Computed values

Sr2DyNbO6 (space group P21/c), interstitial H, in the growth that favours it most; r²SCAN with HSE06 band edges; formation energy (charge +1, Fermi level at VBM) -1.98 eV; formation energy (charge -1, Fermi level at VBM) 6.25 eV
Ag$_{3}$BaCd$_{2}$ (space group P6/mmm), (11$\bar{2}$0) slab; r²SCAN; surface energy per unit area 0.70 J/m2
Sr3GeO (space group Imma); HSE06; maximum zone-centre phonon frequency ω$_{max}$ of the modelled cell 342.8 cm^-1
beta1-trinickel silicide, (1 1 0) slab, terminated by half a plane of Ni, with NiSi beneath; r²SCAN; work function Φ 4.29 eV
AgAu (space group P2$_{1}$/m); LDA; density of states within about 0.2 eV of the Fermi energy 0.261 states/eV per atom; average electron speed at the Fermi level 11.56 10⁵ m/s
SrZnPF (space group P4/nmm), at 600 K; r²SCAN; median phonon MFP for thermal transport 15 nm; median v$_{g}$ (heat carriers) 2.5 km/s; median phonon lifetime (heat-carrying modes) 4.6 ps
trigonal RbKIrF6 (space group P312, trigonal); r²SCAN; energy above the convex hull 57 meV per atom; cohesion energy 3.93 eV per atom; crystal density 3.93 g/cm^3; ΔH$_{f}$ (incl. SOC) -2.401 eV per atom; spin-orbit-corrected cohesive energy E$_{coh}$ 3.87 eV per atom
Bi$_{2}$Mo$_{3}$O$_{12}$ (dibismuth trimolybdenum dodecaoxide) (space group P2$_{1}$/c); PBE+D3 (remark: D3 may have made this false; it relaxed far from the starting structure; of the electrons alone, at long wavelengths); refractive index n 2.30; birefringence 0.124
Ca$_{2}$O$_{3}$ (space group P2/c); r²SCAN+rVV10; B$_{0}$ 106 GPa
F$_{2}$KMg$_{2}$NaO$_{10}$Si$_{4}$ (space group C2/m); Boltzmann equation in r²SCAN; Wigner coherence term as a fraction of the total lattice thermal conductivity at 300 K (r2SCAN, Boltzmann transport) 9.72 %; anisotropy factor κ$_{lat}$(max)/κ$_{lat}$(min) at T = 300 K from the BTE with the r2SCAN meta-GGA 12.60; lattice thermal conductivity along the least conductive direction at 300 K (BTE, r2SCAN) 0.91 W m⁻¹ K⁻¹; mean relative phonon linewidth at 300 K (BTE, r2SCAN) 1.71 %; κ$_{l}$,avg (300 K, phonon BTE, r2SCAN) 7.95 W m⁻¹ K⁻¹
Au$_{4}$Ba$_{8}$Sr (space group C2/m); r²SCAN; ω$_{p}$ 1.68 eV; root mean square (RMS) electron velocity on the Fermi surface 2.61 ×10⁵ m/s; ρ$_{0}$ × λ 49.1 ×10⁻¹⁶ Ω m²; ω$_{p}$,min 1.58 eV; maximum plasma energy ħω_p 1.86 eV; ρλ product along the best axis 41.8 ×10⁻¹⁶ Ω m²
Lu$_{2}$Ti$_{1.8}$Sn$_{0.2}$O$_{7}$ (space group Fd$\bar{3}$m), disordered solid solution; r²SCAN (remark: The cell didn't keep the structure that is given, since the atoms of one kind of site moved 0.20 Å together, so its values are those of a distorted form); ⟨Ti–O⟩ bond length 1.95 Å; ⟨Sn–O⟩ bond length 2.04 Å
LaO$_{9}$Ta$_{3}$ (space group Pnma), electron self-trapping; r²SCAN; self-trapping energy 0.06 eV; level position below the CBM 0.54 eV; structural distortion energy ΔE$_{dist}$ 0.48 eV
Ni4Pd4Cu5 (space group I4/m); r²SCAN; Fermi-level density of states 0.70 per eV per atom
InLaTe$_{2}$ (space group Amm2), conduction-band electrons; r²SCAN+SOC (remark: The undoped crystal's own electrons and holes change the coefficient by 10 μV/K or more up to 10¹⁹ per cm³ at 600 K and up to 10¹⁹ at 900 K, and the second set's often at heavier doping and lower temperature too. Those values hang on the gap, and on giving electrons and holes the same relaxation time. r2SCAN usually makes a gap too narrow. HSE06 gives these bands a gap of 0.41 eV); Seebeck coefficient (1e+18 cm⁻³ doping, 600 K) -160 μV K⁻¹; Seebeck coefficient (1e+19 cm⁻³ doping, 600 K) -290 μV K⁻¹; Seebeck coefficient (1e+20 cm⁻³ doping, 600 K) -151 μV K⁻¹; Seebeck coefficient (1e+21 cm⁻³ doping, 600 K) -66 μV K⁻¹
a-TiO$_{2}$-Al$_{2}$O$_{3}$-HfO$_{2}$-SrO (molar ratio 35.1:17:29.2:18.7); r²SCAN+rVV10 (remark: a learned potential made the glass); mass per unit volume 5.206 g/cm^3; tensile modulus 99.599 GPa; mean cation coordination number 5.661; average bond length 2.085 Å; formation energy -3.411 eV per atom
Hf$_{2}$S$_{6}$Zr (space group Cm); AM05; computed VBM–CBM gap 0.98 eV
Mg2Rh3In2 (space group R-3m); r²SCAN; computed VBM–CBM gap 0.00 eV
Co$_{2}$NbTi (space group P4/mmm); r²SCAN; Ti-site V$_{zz}$ -1.04 ×10²¹ V/m²; titanium electric field gradient (EFG) asymmetry parameter 0.00; magnitude of C$_{Q}$(Ti) 6.23 MHz; highest pure quadrupole resonance frequency of titanium 1.33 MHz; Nb-site V$_{zz}$ 1.29 ×10²¹ V/m²; niobium electric field gradient (EFG) asymmetry parameter 0.00
CoPt$_{3}$ (space group Pm$\bar{3}$m); r²SCAN; elastic shear modulus 96.4 GPa; tensile modulus 255 GPa; Poisson's ratio (μ) 0.33; crystal density 18.4 g/cm^3; bulk modulus of elasticity 244 GPa; universal anisotropic index 0.30
Ti4Nb4Rh (space group I4/mmm); r²SCAN; interband imaginary permittivity ε″ at 0.5 eV 123; interband imaginary permittivity ε″ at 0.75 eV 82; interband imaginary permittivity ε″ at 1 eV 51; interband imaginary permittivity ε″ at 1.25 eV 41; interband imaginary permittivity ε″ at 1.5 eV 39; interband imaginary permittivity ε″ at 2 eV 26
Ga(IO$_{3}$)$_{3}$ (gallium iodate) (space group P6$_{3}$), point defect Cl$_{\mathrm{O}}$, 6c position, (x, y, z) = (0.05, 0.22, 0.89), μ$_{i}$ fixed by equilibrium with the crystal's decomposition products; r²SCAN with HSE06 band edges; formation energy (charge +1, Fermi level at VBM) -0.16 eV; formation energy (charge 0, Fermi level at VBM) 2.70 eV; formation energy (charge -1, Fermi level at VBM) 5.71 eV
BIr$_{2}$PdSc (space group P4/mmm); r²SCAN; B$_{0}$ 224 GPa
AgF$_{6}$Pt (space group P$\bar{1}$); r²SCAN; second-order elastic constant C$_{45}$ 1.7 GPa; second-order elastic constant C$_{46}$ -4.6 GPa; second-order elastic constant C$_{56}$ 6.8 GPa
Co$_{4}$Hf$_{3}$Zr (space group R$\bar{3}$m); r²SCAN; unscreened Drude plasma energy 4.42 eV; lowest-energy plasmon 17.86 eV; solar absorptance of an opaque sample 50 %; visible light transmittance of a 10 nm film 28 %; bandwidth of hyperbolic dispersion 0.00 eV; absorptive part ε$_{2}$ of the interband dielectric function averaged from 800 to 2500 nm 18
GaVO$_{4}$ (gallium vanadate) (space group Cmcm), point defect Mg$_{\mathrm{Ga}}$; r²SCAN with HSE06 band edges (remark: further charges may be stable); ZPL energy for electron capture by the 0 charge state 4.07 eV; Franck-Condon shift d$_{FC}$ for capture of an electron by a center of charge 0 0.92 eV; ⟨ħω⟩ (e⁻ capture, initial q = 0) 86 meV; lower bound to the Huang-Rhys S factor for electron capture at a centre in charge state 0 10.7; classical energy barrier to non-radiative electron capture by the defect in charge state 0 2.70 eV; E$_{em}$ (radiative e⁻ capture, initial charge 0) 3.15 eV
HoLiO$_{2}$ (space group P2$_{1}$/c), holes; r²SCAN+SOC; maximum S²σ/τ at 300 K 48 ×10¹⁰ W/(m K² s); maximum S²σ/τ at 600 K 61 ×10¹⁰ W/(m K² s); maximum S²σ/τ at 900 K 61 ×10¹⁰ W/(m K² s)
AgAuZn (space group P$\bar{6}$m2); r²SCAN; unscreened Drude plasma energy 8.59 eV; lowest bare plasma energy over all polarisations 7.98 eV; interband absorption edge 0.39 eV; localised surface plasmon Q factor (−ε$_{1}$/ε$_{2}$) for 633 nm light 1.4; solar absorptance of an opaque sample 19 %; visible light transmittance of a 10 nm film 32 %
Ga$_{12}$IrSc$_{4}$ (space group Im$\bar{3}$m); r²SCAN; computed VBM–CBM gap 0.00 eV
GeNbTa (space group I4/mmm); r²SCAN; density of states within about 0.2 eV of the Fermi energy 0.511 states/eV per atom; modulus of rigidity (Hill average) 56.17 GPa; Young's modulus (Voigt–Reuss–Hill average) 153.0 GPa; elastic stiffness constant C$_{11}$ 213.9 GPa; elastic stiffness constant C$_{12}$ 188.2 GPa; elastic stiffness constant C$_{13}$ 124.0 GPa
BaO$_{3}$Sn$_{2}$ (space group Imma); r²SCAN+SOC (remark: The undoped crystal's own electrons and holes change the coefficient by 10 μV/K or more up to 10¹⁸ per cm³ at 900 K, and the second set's often at heavier doping and lower temperature too. Those values hang on the gap, and on giving electrons and holes the same relaxation time. r2SCAN usually makes a gap too narrow. HSE06 gives these bands a gap of 1.28 eV); Seebeck tensor component S$_{aa}$ at 600 K without doping -437 μV K⁻¹; Seebeck tensor component S$_{aa}$ at 900 K without doping -318 μV K⁻¹; undoped b-axis Seebeck coefficient at 600 K 915 μV K⁻¹; undoped b-axis Seebeck coefficient at 900 K 671 μV K⁻¹; Seebeck coefficient S$_{c}$ of the undoped material at 600 K -632 μV K⁻¹; Seebeck coefficient S$_{c}$ of the undoped material at 900 K -480 μV K⁻¹
Ag$_{2}$AlLa (space group R$\bar{3}$m); r²SCAN; density of states within about 0.2 eV of the Fermi energy 0.527 states/eV per atom; average electron speed at the Fermi level 5.409 10⁵ m/s; modulus of rigidity (Hill average) 24.29 GPa; Young's modulus (Voigt–Reuss–Hill average) 64.91 GPa; elastic stiffness constant C$_{11}$ 124.1 GPa; elastic stiffness constant C$_{12}$ 53.70 GPa